orthorhombic SrMg2O3 (Immm), (100) slab, d_slab = 6.7 Å
functional: HSE06
E_vac − E_VBM: 5.35 eV

monoclinic OsRuFe2P8 (C2/m), +1% uniaxial strain parallel to [001]
functional: PBEsol
volume: 13.5 Å³ per atom

Ca8NiAg2 (C2/m)
functional: r2SCAN
T_vis of a 10 nm film: 52 %
hyperbolic bandwidth: 0.00 eV
average interband contribution to Im(ε) in the 800–2500 nm range: 31

monoclinic V2CdBr6 (C2/m), ultrathin sheet, 2 layers thick
functional: r²SCAN+D3(BJ)-ATM
remark: not the ground state
E_vac − E_CBM: 3.27 eV

triclinic K2TlTiBr6 (P-1)
functional: r²SCAN+U+rVV10
absolute difference between majority- and minority-spin VBM energies: 0.68 eV
fully spin-polarised energy range at the bottom of the conduction band: 0.66 eV

Ru3Ni3GeSi5 (P4mm)
functional: PBEsol
remark: without LO-TO splitting
highest-frequency Γ mode without LO–TO splitting: 420 cm^-1

tetragonal Zr2FePtBi2 (I-42d), absolute temperature 600 K
functional: r2SCAN
cubic anharmonicity of the forces at classical thermal amplitudes as a percentage of the harmonic term: 19
percent of heat-carrying phonon scattering due to four-phonon processes: 6
percentage contribution of tunneling to thermal conductivity: 6

orthorhombic WRhPt (Imm2)
functional: r2SCAN
unscreened intraband plasma energy: 6.45 eV
minimum principal-axis bare plasma energy ħω_p,min: 4.11 eV
percentage of solar radiation absorbed by an opaque slab: 36 %
T_vis of a 10 nm film: 11 %
hyperbolic bandwidth: 0.00 eV
average interband contribution to Im(ε) in the 800–2500 nm range: 30

CoAuS2 (R-3m), at 600 K
functional: r2SCAN
median free path of the heat carriers: 30 nm
median phonon group velocity (heat-carrying modes): 3.3 km s⁻¹
median lifetime of heat-carrying phonons: 8.4 ps

HgZn3Te4 (Pmn21)
functional: r²SCAN+rVV10
electron effective mass along [001]: 0.088 m_e
effective electron mass in the a direction: 0.10 m_e
b-axis electron effective mass: 0.11 m_e

orthorhombic Ca2Al2Sn2O9 (Pbcn)
functional: r2SCAN
electron DOS mass m_de: 0.40 m_e
300 K effective density of conduction-band states N_C: 6.4e+18 cm⁻³
spacing of the two lowest CBs: 0.58 eV
effective hole mass: 5.9 m_e
effective hole mass for density of states calculations: 7.3 m_e
N_v at 300 K: 4.9e+20 cm⁻³

ZnInGaTe2Se2 (C2), holes
functional: HSE06 with spin–orbit coupling
(S²σ/τ)_max at T = 300 K: 8.5 ×10¹⁰ W/(m K² s)
(S²σ/τ)_max at T = 600 K: 26 ×10¹⁰ W/(m K² s)
(S²σ/τ)_max at T = 900 K: 41 ×10¹⁰ W/(m K² s)

RhTi2Te4 (C2/m)
functional: r2SCAN
DOS at the Fermi level (SOC included): 0.47 per eV per atom

rhombohedral Hf3Zr3TiN8 (R-3m)
functional: r2SCAN
remark: metallic, and in good metals electrons carry most of the heat
B/G: 1.43
longitudinal wave speed c_L: 7.39 km s⁻¹
speed of sound (transverse waves): 4.44 km s⁻¹
Debye sound velocity v_D: 4.91 km s⁻¹
Θ_D: 638 K
lower limit of lattice thermal conductivity: 1.7 W/m-K

SnO/PdS2 bilayer
functional: r²SCAN+rVV10 with HSE06 band edges
barrier height for electrons going from PdS2 to SnO: 1.76 eV

tetragonal CaSO4 (I41/amd)
functional: HSE06
theoretical E_g: 8.03 eV